Calculated properties

Ag₂CdGeTe₂Se₂ (Fmm2, No. 42), electron transport by r2SCAN + spin-orbit coupling (remark: The undoped crystal's own electrons and holes change the coefficient by 10 μV/K or more up to 10¹⁸ per cm³ at 300 K, up to 10¹⁹ at 600 K and up to 10¹⁹ at 900 K, and the second set's often at heavier doping and lower temperature too. Those values hang on the gap, and on giving electrons and holes the same relaxation time. r2SCAN usually makes a gap too narrow. HSE06 gives these bands a gap of 0.41 eV) -> Seebeck coefficient α for a doping density of 1e+18/cm³ at 300 K -81 μV K⁻¹, Seebeck coefficient α for a doping density of 1e+19/cm³ at 300 K -60 μV K⁻¹, Seebeck coefficient α for a doping density of 1e+20/cm³ at 300 K -46 μV K⁻¹
Ba2LaTaO6 (R-3), holes by r2SCAN + spin-orbit coupling -> Seebeck coefficient α for a doping density of 1e+18/cm³ at 300 K 780 μV K⁻¹, Seebeck coefficient α for a doping density of 1e+19/cm³ at 300 K 582 μV K⁻¹, Seebeck coefficient α for a doping density of 1e+20/cm³ at 300 K 384 μV K⁻¹, Seebeck coefficient α for a doping density of 1e+21/cm³ at 300 K 190 μV K⁻¹
Sr4AsNTe (Cmcm), electrons by HSE06 + spin-orbit coupling -> Seebeck coefficient α for a doping density of 1e+18/cm³ at 300 K -364 μV K⁻¹, Seebeck coefficient α for a doping density of 1e+19/cm³ at 300 K -178 μV K⁻¹, Seebeck coefficient α for a doping density of 1e+20/cm³ at 300 K -54 μV K⁻¹
calcium metavanadate (C2/m, No. 12), hole transport by r2SCAN + spin-orbit coupling (remark: The holes are so heavy that they may hop rather than move in bands, which the calculation assumes) -> Seebeck coefficient α for a doping density of 1e+18/cm³ at 300 K 773 μV K⁻¹, Seebeck coefficient α for a doping density of 1e+19/cm³ at 300 K 575 μV K⁻¹, Seebeck coefficient α for a doping density of 1e+20/cm³ at 300 K 380 μV K⁻¹, Seebeck coefficient α for a doping density of 1e+21/cm³ at 300 K 203 μV K⁻¹
Ag₂HgSiSeS₃ (Cm, No. 8), hole transport by r2SCAN + spin-orbit coupling (remark: The undoped crystal's own electrons and holes change the coefficient by 10 μV/K or more up to 10¹⁸ per cm³ at 600 K and up to 10¹⁹ at 900 K, and the second set's often at heavier doping and lower temperature too. Those values, of which some even have their sign reversed, hang on the gap, and on giving electrons and holes the same relaxation time. r2SCAN usually makes a gap too narrow. HSE06 gives these bands a gap of 1.33 eV) -> Seebeck coefficient α for a doping density of 1e+18/cm³ at 300 K 579 μV K⁻¹, Seebeck coefficient α for a doping density of 1e+19/cm³ at 300 K 382 μV K⁻¹, Seebeck coefficient α for a doping density of 1e+20/cm³ at 300 K 191 μV K⁻¹, Seebeck coefficient α for a doping density of 1e+21/cm³ at 300 K 50 μV K⁻¹
Sr₂ZnS₃ (Pnma, No. 62), hole transport by HSE06 + spin-orbit coupling -> Seebeck coefficient α for a doping density of 1e+18/cm³ at 300 K 557 μV K⁻¹, Seebeck coefficient α for a doping density of 1e+19/cm³ at 300 K 362 μV K⁻¹, Seebeck coefficient α for a doping density of 1e+20/cm³ at 300 K 192 μV K⁻¹
wurtzite aluminium arsenide, hole transport by HSE06 + spin-orbit coupling -> Seebeck coefficient α for a doping density of 1e+18/cm³ at 300 K 432 μV K⁻¹, Seebeck coefficient α for a doping density of 1e+19/cm³ at 300 K 249 μV K⁻¹, Seebeck coefficient α for a doping density of 1e+20/cm³ at 300 K 117 μV K⁻¹, Seebeck coefficient α for a doping density of 1e+21/cm³ at 300 K 37 μV K⁻¹
LaScMoO₆ (P312, No. 149), electron transport by r2SCAN + spin-orbit coupling -> Seebeck coefficient α for a doping density of 1e+18/cm³ at 300 K -650 μV K⁻¹, Seebeck coefficient α for a doping density of 1e+19/cm³ at 300 K -453 μV K⁻¹, Seebeck coefficient α for a doping density of 1e+20/cm³ at 300 K -262 μV K⁻¹, Seebeck coefficient α for a doping density of 1e+21/cm³ at 300 K -115 μV K⁻¹
LaAgO₂ (P6₃/mmc, No. 194), electron transport by r2SCAN + spin-orbit coupling -> Seebeck coefficient α for a doping density of 1e+18/cm³ at 300 K -470 μV K⁻¹, Seebeck coefficient α for a doping density of 1e+19/cm³ at 300 K -277 μV K⁻¹, Seebeck coefficient α for a doping density of 1e+21/cm³ at 300 K -60 μV K⁻¹
antiperovskite rubidium auride oxide, electron transport by HSE06 + spin-orbit coupling -> Seebeck coefficient α for a doping density of 1e+18/cm³ at 300 K -477 μV K⁻¹, Seebeck coefficient α for a doping density of 1e+19/cm³ at 300 K -282 μV K⁻¹, Seebeck coefficient α for a doping density of 1e+20/cm³ at 300 K -113 μV K⁻¹, Seebeck coefficient α for a doping density of 1e+21/cm³ at 300 K -30 μV K⁻¹
NaTaN2 (R-3m), holes by r2SCAN + spin-orbit coupling -> Seebeck coefficient α for a doping density of 1e+18/cm³ at 300 K 487 μV K⁻¹, Seebeck coefficient α for a doping density of 1e+19/cm³ at 300 K 293 μV K⁻¹, Seebeck coefficient α for a doping density of 1e+20/cm³ at 300 K 123 μV K⁻¹, Seebeck coefficient α for a doping density of 1e+21/cm³ at 300 K 67 μV K⁻¹
CuSnSeF (P4/nmm, No. 129), electron transport by r2SCAN + spin-orbit coupling (remark: The undoped crystal's own electrons and holes change the coefficient by 10 μV/K or more up to 10¹⁸ per cm³ at 600 K and up to 10¹⁹ at 900 K, and the second set's often at heavier doping and lower temperature too. Those values hang on the gap, and on giving electrons and holes the same relaxation time. r2SCAN usually makes a gap too narrow. HSE06 gives these bands a gap of 1.23 eV) -> Seebeck coefficient α for a doping density of 1e+18/cm³ at 300 K -480 μV K⁻¹, Seebeck coefficient α for a doping density of 1e+19/cm³ at 300 K -286 μV K⁻¹, Seebeck coefficient α for a doping density of 1e+20/cm³ at 300 K -126 μV K⁻¹, Seebeck coefficient α for a doping density of 1e+21/cm³ at 300 K -47 μV K⁻¹
YGa₂BO₆ (C2/c, No. 15), hole transport by r2SCAN + spin-orbit coupling -> Seebeck coefficient α for a doping density of 1e+18/cm³ at 300 K 647 μV K⁻¹, Seebeck coefficient α for a doping density of 1e+19/cm³ at 300 K 450 μV K⁻¹, Seebeck coefficient α for a doping density of 1e+20/cm³ at 300 K 262 μV K⁻¹, Seebeck coefficient α for a doping density of 1e+21/cm³ at 300 K 124 μV K⁻¹
benitoite (BaTiSi₃O₉), electron transport by HSE06 + spin-orbit coupling (remark: The electrons are so heavy that they may hop rather than move in bands, which the calculation assumes) -> Seebeck coefficient α for a doping density of 1e+18/cm³ at 300 K -823 μV K⁻¹, Seebeck coefficient α for a doping density of 1e+19/cm³ at 300 K -624 μV K⁻¹, Seebeck coefficient α for a doping density of 1e+20/cm³ at 300 K -426 μV K⁻¹, Seebeck coefficient α for a doping density of 1e+21/cm³ at 300 K -231 μV K⁻¹
Cs2Pt3S4 (Fmmm), holes by r2SCAN + spin-orbit coupling -> Seebeck coefficient α for a doping density of 1e+18/cm³ at 300 K 616 μV K⁻¹, Seebeck coefficient α for a doping density of 1e+19/cm³ at 300 K 420 μV K⁻¹, Seebeck coefficient α for a doping density of 1e+20/cm³ at 300 K 239 μV K⁻¹, Seebeck coefficient α for a doping density of 1e+21/cm³ at 300 K 87 μV K⁻¹
Ba₆Mg₇F₂₆ (Immm, No. 71), electron transport by HSE06 + spin-orbit coupling -> Seebeck coefficient α for a doping density of 1e+18/cm³ at 300 K -405 μV K⁻¹, Seebeck coefficient α for a doping density of 1e+19/cm³ at 300 K -214 μV K⁻¹, Seebeck coefficient α for a doping density of 1e+20/cm³ at 300 K -69 μV K⁻¹
Ta₂NbO₇F (Cmmm, No. 65), electron transport by HSE06 + spin-orbit coupling -> Seebeck coefficient α for a doping density of 1e+18/cm³ at 300 K -456 μV K⁻¹, Seebeck coefficient α for a doping density of 1e+19/cm³ at 300 K -266 μV K⁻¹, Seebeck coefficient α for a doping density of 1e+20/cm³ at 300 K -130 μV K⁻¹, Seebeck coefficient α for a doping density of 1e+21/cm³ at 300 K -30 μV K⁻¹
SrBi₂F₈ (C2/m, No. 12), hole transport by HSE06 + spin-orbit coupling -> Seebeck coefficient α for a doping density of 1e+18/cm³ at 300 K 627 μV K⁻¹, Seebeck coefficient α for a doping density of 1e+19/cm³ at 300 K 429 μV K⁻¹, Seebeck coefficient α for a doping density of 1e+20/cm³ at 300 K 237 μV K⁻¹, Seebeck coefficient α for a doping density of 1e+21/cm³ at 300 K 80 μV K⁻¹
SnGeS3 (P21/c), electrons by r2SCAN + spin-orbit coupling -> Seebeck coefficient α for a doping density of 1e+18/cm³ at 300 K -554 μV K⁻¹, Seebeck coefficient α for a doping density of 1e+19/cm³ at 300 K -358 μV K⁻¹, Seebeck coefficient α for a doping density of 1e+20/cm³ at 300 K -188 μV K⁻¹, Seebeck coefficient α for a doping density of 1e+21/cm³ at 300 K -71 μV K⁻¹
Zn₂Sn₂Sb₃P (C2, No. 5), hole transport by r2SCAN + spin-orbit coupling (remark: The undoped crystal's own electrons and holes change the coefficient by 10 μV/K or more up to 10¹⁹ per cm³ at 600 K and up to 10¹⁹ at 900 K, and the second set's often at heavier doping and lower temperature too. Those values, of which some even have their sign reversed, hang on the gap, and on giving electrons and holes the same relaxation time. r2SCAN usually makes a gap too narrow. HSE06 gives these bands a gap of 0.55 eV) -> Seebeck coefficient α for a doping density of 1e+18/cm³ at 300 K 311 μV K⁻¹, Seebeck coefficient α for a doping density of 1e+19/cm³ at 300 K 156 μV K⁻¹, Seebeck coefficient α for a doping density of 1e+20/cm³ at 300 K 75 μV K⁻¹
CdZnTe₂ (R3m, No. 160), electron transport by HSE06 + spin-orbit coupling -> Seebeck coefficient α for a doping density of 1e+18/cm³ at 300 K -218 μV K⁻¹, Seebeck coefficient α for a doping density of 1e+19/cm³ at 300 K -74 μV K⁻¹, Seebeck coefficient α for a doping density of 1e+20/cm³ at 300 K -22 μV K⁻¹
TlZrF5 (P21/c), electrons by r2SCAN + spin-orbit coupling -> Seebeck coefficient α for a doping density of 1e+18/cm³ at 300 K -605 μV K⁻¹, Seebeck coefficient α for a doping density of 1e+19/cm³ at 300 K -408 μV K⁻¹, Seebeck coefficient α for a doping density of 1e+20/cm³ at 300 K -217 μV K⁻¹, Seebeck coefficient α for a doping density of 1e+21/cm³ at 300 K -75 μV K⁻¹
InO(OH) (Pmn21), electrons by HSE06 + spin-orbit coupling -> Seebeck coefficient α for a doping density of 1e+18/cm³ at 300 K -329 μV K⁻¹, Seebeck coefficient α for a doping density of 1e+19/cm³ at 300 K -148 μV K⁻¹, Seebeck coefficient α for a doping density of 1e+20/cm³ at 300 K -40 μV K⁻¹
P₂Te₂O₉ (Cc, No. 9), electron transport by HSE06 + spin-orbit coupling (remark: The electrons are so heavy that they may hop rather than move in bands, which the calculation assumes) -> Seebeck coefficient α for a doping density of 1e+18/cm³ at 300 K -689 μV K⁻¹, Seebeck coefficient α for a doping density of 1e+19/cm³ at 300 K -490 μV K⁻¹, Seebeck coefficient α for a doping density of 1e+20/cm³ at 300 K -294 μV K⁻¹, Seebeck coefficient α for a doping density of 1e+21/cm³ at 300 K -113 μV K⁻¹